First-principles data

Formula	Space group	Functional	Result
Mg₆MnO₈	#225	r2SCAN+U	unit-cell volume 585.6 Å³; number of formula units Z 4
Mn₅FeC₂	#31	MACE-MPA-0 (machine-learned potential)	unit-cell volume 145.6 Å³; number of atoms in the cell 16; volume per atom 9.102 Å³
Ruddlesden–Popper Sr₃V₂O₇	#139	r²SCAN	unit-cell volume 298.7 Å³; number of atoms in the cell 24
MnPd	#12	PBEsol	unit-cell volume (Z = 2) 56.13 Å³
NaLiNb₂O₆	#146	PBEsol	unit-cell volume (hexagonal axes, 30 atoms) 340.2 Å³
Pd	Cmcm	MACE-MPA-0 (machine-learned potential)	unit-cell volume (4 atoms) 64.76 Å³; volume per atom 16.19 Å³
BaNiCuGa	#160	r²SCAN	unit-cell volume (hexagonal axes, Z = 3) 259.4 Å³; volume per atom 21.62 Å³
Zn2SSe	R3m	PET-OMat-S (machine-learned potential)	unit-cell volume (hexagonal axes) 262.6 Å³; number of atoms in the cell 12; volume per atom 21.88 Å³
CsNa₂TaTeSe₃	#8	HSE06	unit-cell volume (16 atoms) 563.7 Å³
rutile SnO2	P42/mnm	PET-MAD-S 1.6 (machine-learned potential)	unit-cell volume (Z = 2) 72.51 Å³
Ge₄P₅N₃	#146	PBEsol	unit-cell volume (hexagonal axes, 36 atoms) 500.2 Å³
TaSi₂	#139	LDA	unit-cell volume 85.54 Å³; number of formula units Z 2
GaAlSb₂	#156	PBE+D3(BJ)	unit-cell volume 117.6 Å³; number of formula units Z 1
Ta7BiP	C2/m	r2SCAN+rVV10	unit-cell volume 1315 Å³; number of formula units Z 8
La2CuZn	R3m	r2SCAN+D3(BJ)	unit-cell volume (hexagonal axes, Z = 3) 293.4 Å³
In₂STe₂	#109	MACE-MPA-0+D3(BJ) (machine-learned potential)	unit-cell volume 781.4 Å³; number of atoms in the cell 20
LiGaS₂	#122	SevenNet-l3i5+D3(BJ) (machine-learned potential)	unit-cell volume 310.3 Å³; number of formula units Z 4
AuAg₃	#65	EAM (force field)	unit-cell volume (Z = 2) 134.7 Å³
D03 Fe₃Al	-	MEAM (force field)	unit-cell volume 190.9 Å³; number of atoms in the cell 16; volume per atom 11.93 Å³
K₂NpS₃	#12	r2SCAN+rVV10	unit-cell volume 653.5 Å³; number of atoms in the cell 24
Ba₅O₄Te	#65	r²SCAN	unit-cell volume (Z = 2) 542.6 Å³; volume per atom 27.13 Å³
AgUBr₆	#5	r2SCAN+rVV10	unit-cell volume (Z = 2) 502.7 Å³; volume per atom 31.42 Å³
YbSe	Pm-3m	r²SCAN	unit-cell volume (Z = 1) 46.56 Å³
ScPtPdIn	#216	HSE06	unit-cell volume (16 atoms) 280.0 Å³